DFT results

* AuNa₂₃Si₁₂O₃₆ (P1): derived from HSE06, and from the study of self-trapping (r²SCAN, with the carrier's self-interaction removed), with any spin-orbit correction calculated band gap (including any spin-orbit correction) minus the self-trapped hole level depth 1.53 eV